| Crystal | Symmetry | Functional | Lowest photon energy with direct absorption coefficient α_dir ≥ 1 μm⁻¹ [eV] | Computed blueshift of the absorption onset from the bandgap [eV] | Lowest photon energy with direct absorption coefficient α_dir ≥ 10 μm⁻¹ [eV] | Direct absorption coefficient at 589 nm [per μm] | Ideal solar cell efficiency for a 0.5 μm thick absorber with direct absorption only [%] |
|---|---|---|---|---|---|---|---|
| SrBiFeO4 | P21/m | r2SCAN+U shifted to the HSE06 gap | 3.85 | 0.10 | 4.26 | 0.00 | 0.2 |